Simulation summary

VMnSi₄ (space group C2/m)
functional: r²SCAN
cell volume per atom: 12 Å³ per atom

Cu₂InGaO₄ (space group R3̄m)
functional: GGA-PBEsol
remark: doubtful
directional harmonic mean hole mass ⟨1/m_h*⟩⁻¹: 2.644 m_0

MnPtAu₂ (space group P4/mmm)
functional: r²SCAN
magnitude of the Mn spin magnetic moment with spin-orbit coupling: 4.32 μB

rhombohedral yttrium oxyfluoride, neutral Va_F, charge state 0, unpaired electrons: 1
functional: r²SCAN
remark: not checked against measurements
formation energy relative to ½ F₂(g): 6.78 eV

Ca₂PdN (space group Cmcm)
functional: r²SCAN
formation energy from the elements: -0.7 eV per atom

Cu₂In₂TeS₃ (space group C2), evaluated at temperature T = 300 K
functional: r²SCAN
a-axis lattice thermal conductivity of a single 100 nm grain: 2.7 W/mK
κ_L along b in a single 100 nm grain: 2.6 W/mK
intragrain lattice thermal conductivity along c for a grain size of 100 nm: 2.8 W/mK

Ho₆RhBi₂ (space group P6̄2m)
functional: r2SCAN+rVV10
root-mean-square displacement of Ho along one axis at 298 K: 0.098 Å
root-mean-square displacement of Rh along one axis at 298 K: 0.149 Å
root-mean-square displacement of Bi along one axis at 298 K: 0.087 Å

HfTa2Te6 (space group C2/m), at 3 GPa
functional: r2SCAN+D3(BJ)
a-axis length: 14.49 Å
b: 3.700 Å
lattice parameter c: 9.219 Å
mass density: 9.277 g/cm3
mean NN distance: 2.774 Å
shortest center-to-vertex distance in the Hf coordination polyhedron: 2.805 Å

YCo₃Al₂ (space group P6/mmm)
functional: r²SCAN
EFG tensor eigenvalue V_zz for Al: -2.55 ×10²¹ V/m²
Al-site field-gradient asymmetry parameter: 0.00
Al NQCC (absolute value): 9.05 MHz
highest nuclear quadrupole resonance frequency of aluminum: 2.71 MHz

Pd₂Pt₃Ag (space group P4/mmm)
functional: r²SCAN
calculated band-gap energy: 0.0 eV

KLi₆TaO₆ (space group R3̄m), evaluated at temperature T = 300 K
functional: r²SCAN
a-axis lattice thermal conductivity of a single 100 nm grain: 5.2 W/mK
κ_L along b in a single 100 nm grain: 5.2 W/mK
intragrain lattice thermal conductivity along c for a grain size of 100 nm: 6.0 W/mK

HfZrGe4 (space group Amm2)
functional: r²SCAN
optical absorption per unit volume of a small spherical particle in water between 400 and 700 nm: 10 μm²/μm³
optical absorption per unit volume of a small spherical particle in water between 700 and 1350 nm: 3.6 μm²/μm³